Task: estimate the r2SCAN+rVV10 with HSE06 band edges result for an In-on-Cd antisite defect (In(Cd)) in AgCdInS3 (space group Cm) (at the chemical potential limit most favorable to the defect).
Answer: formation energy with Fermi level in mid gap 0.23 eV

Task: estimate the r2SCAN with HSE06 band edges result for a substitutional Na impurity at the Sr site (Na(Sr)) in aragonite-type SrCO3 (at the chemical potential limit most favorable to the defect) (remark: further charges may be stable).
Answer: formation energy with Fermi level in mid gap -0.56 eV

Q: What does r2SCAN+rVV10 with HSE06 band edges give for a Te-on-Se antisite defect (Te(Se)) in Cd3Te2Se (space group Cc) (at the chemical potential limit most favorable to the defect)?
A: The formation energy with Fermi level in mid gap is 0.04 eV.

Q: What does r2SCAN+rVV10 with HSE06 band edges give for F on S's site in CuScSb2S5 (space group Cmc21) (site 4a at 0 0.15 0.43, in the growth that favours it most)?
A: The formation energy with Fermi level in mid gap is 1.26 eV.

Q: What does r2SCAN+rVV10 with HSE06 band edges give for a substitutional N impurity at the S site (N(S)) in AsS (space group Pbcn) (defect on 8d at 0.11, 0.39, 0.54, under the growth conditions where it forms most easily)?
A: The formation energy with Fermi level in mid gap is 2.34 eV.

Q: What does r2SCAN+rVV10 with HSE06 band edges give for a substitutional N impurity at the S site (N(S)) in KNdS2 (space group R-3m) (at the chemical potential limit most favorable to the defect) (remark: further charges may be stable)?
A: The formation energy with Fermi level in mid gap is 1.41 eV.

Q: What does r2SCAN+rVV10 with HSE06 band edges give for a missing As atom (v(As)) in GeAs2Te4 (space group R-3m) (at the chemical potential limit most favorable to the defect)?
A: The formation energy with Fermi level in mid gap is -0.41 eV.

Task: estimate the r2SCAN+rVV10 with HSE06 band edges result for a substitutional Ti impurity at the Nb site (Ti(Nb)) in AgCu2NbSe4 (space group P-42m) (at the chemical potential limit most favorable to the defect).
Answer: formation energy with Fermi level in mid gap 0.14 eV

Task: estimate the r2SCAN with HSE06 band edges result for a substitutional S impurity at the N site (S(N)) in BeCN2 (space group I-4m2) (in equilibrium with the host's decomposition products).
Answer: formation energy with Fermi level in mid gap 3.04 eV

Task: estimate the r2SCAN+rVV10 with HSE06 band edges result for N on S's site in Ca2Sb2S5 (space group P21/c) (site 4e at 0.5 0.01 0.65, in the growth that favours it most).
Answer: formation energy with Fermi level in mid gap 2.38 eV

Task: estimate the r2SCAN+rVV10 with HSE06 band edges result for Mg on In's site in Ca3In2As4 (space group Pnnm) (in the growth that favours it most).
Answer: formation energy with Fermi level in mid gap 0.04 eV

Task: estimate the r2SCAN with HSE06 band edges result for an interstitial H atom (H(i)) in aragonite (CaCO3) (at the chemical potential limit most favorable to the defect).
Answer: formation energy with Fermi level in mid gap 1.74 eV

Task: estimate the r2SCAN with HSE06 band edges result for a missing Cd atom (v(Cd)) in chalcopyrite CdSiAs2 (space group I-42d) (at the chemical potential limit most favorable to the defect) (remark: further charges may be stable).
Answer: formation energy with Fermi level in mid gap 1.14 eV

Task: estimate the r2SCAN with HSE06 band edges result for a substitutional N impurity at the P site (N(P)) in RuP3 (space group P-1) (most favourable growth environment for this defect, position 2i, (x, y, z) = (0.16, 0.78, 0.34)).
Answer: formation energy with Fermi level in mid gap 2.08 eV

Task: estimate the r2SCAN with HSE06 band edges result for a substitutional Ge impurity at the Zn site (Ge(Zn)) in ZnInGaO4 (space group R3m) (at the chemical potential limit most favorable to the defect) (remark: further charges may be stable).
Answer: formation energy with Fermi level in mid gap -2.26 eV

Task: estimate the r2SCAN+rVV10 with HSE06 band edges result for a substitutional F impurity at the Se site (F(Se)) in Ga2SbSe4 (space group P4/nnc) (at the chemical potential limit most favorable to the defect).
Answer: formation energy with Fermi level in mid gap 1.28 eV

Q: What does r2SCAN with HSE06 band edges give for an interstitial H atom (H(i)) in beta-Ca3Al2N4 (at the chemical potential limit most favorable to the defect) (remark: further charges may be stable)?
A: The formation energy with Fermi level in mid gap is 1.06 eV.

Q: What does r2SCAN with HSE06 band edges give for a N-on-Al antisite defect (N(Al)) in InAl7N8 (space group Cm) (4b lattice site, (x, y, z) = (0.34, 0.25, 0.18), host decomposition phases as chemical reservoirs) (remark: further charges may be stable)?
A: The formation energy with Fermi level in mid gap is 6.55 eV.

Q: What does r2SCAN with HSE06 band edges give for Co on Mg's site in SrMgSbF (space group P4/nmm) (in the growth that favours it most) (remark: further charges may be stable)?
A: The formation energy with Fermi level in mid gap is 0.69 eV.

Task: estimate the r2SCAN with HSE06 band edges result for a missing Zn atom (v(Zn)) in ZnC2O4 (space group P21/c) (at the chemical potential limit most favorable to the defect) (remark: further charges may be stable).
Answer: formation energy with Fermi level in mid gap 2.40 eV

Q: What does r2SCAN+rVV10 with HSE06 band edges give for a substitutional Li impurity at the Sr site (Li(Sr)) in SrCa2BiN (space group P4/mmm) (at the chemical potential limit most favorable to the defect)?
A: The formation energy with Fermi level in mid gap is 0.81 eV.

Task: estimate the r2SCAN with HSE06 band edges result for a substitutional F impurity at the O site (F(O)) in Y6TeO12 (space group R-3) (18f position, fractional coordinates 0.03, 0.22, 0.4, synthesis conditions most favouring the defect).
Answer: formation energy with Fermi level in mid gap 0.11 eV

Task: estimate the r2SCAN+rVV10 with HSE06 band edges result for Na vacancy in K3Na2SnP3 (space group Cmce) (site 8d at 0.08 0 0, in the growth that favours it most) (remark: further charges may be stable).
Answer: formation energy with Fermi level in mid gap 0.93 eV

Task: estimate the r2SCAN with HSE06 band edges result for interstitial H in LiNbO3-type MgTiO3 (space group R3c) (in the growth that favours it most).
Answer: formation energy with Fermi level in mid gap 0.39 eV

Task: estimate the r2SCAN+rVV10 with HSE06 band edges result for a substitutional S impurity at the F site (S(F)) in PNF2 (space group Cmc21) (at the chemical potential limit most favorable to the defect).
Answer: formation energy with Fermi level in mid gap 1.50 eV

Task: estimate the r2SCAN with HSE06 band edges result for S on O's site in TlHCO2 (space group Pnna) (in equilibrium with the phases into which the crystal would decompose) (remark: further charges may be stable).
Answer: formation energy with Fermi level in mid gap 0.99 eV

Task: estimate the r2SCAN+rVV10 with HSE06 band edges result for Se on Zn's site in CdZnSe2 (space group P-4m2) (in the growth that favours it most) (remark: further charges may be stable).
Answer: formation energy with Fermi level in mid gap 1.48 eV

Q: What does r2SCAN with HSE06 band edges give for N on O's site in Na3OCl (space group Pm-3m) (in the growth that favours it most)?
A: The formation energy with Fermi level in mid gap is 2.35 eV.